| Compound | Symmetry | Functional | Result |
|---|---|---|---|
| Cl<sub>7</sub>FSr<sub>4</sub> | P-43m | vdW-DF-C09 | cell volume V 316.9 Å³; number of atoms in the cell 12 |
| InRh<sub>3</sub> | P6<sub>3</sub>/mmc | r2SCAN meta-GGA | volume of the unit cell 120.8 Å³; number of atoms in the cell 8 |
| D03-ordered AlFe<sub>3</sub> | - | r2SCAN meta-GGA | unit cell volume 193.1 Å³; number of atoms in the cell 16 |
| Mo<sub>2</sub>S<sub>2</sub>Se<sub>4</sub>Sn | P3m1 | DFT-LDA | unit cell volume 186.7 Å³; number of atoms in the cell 9 |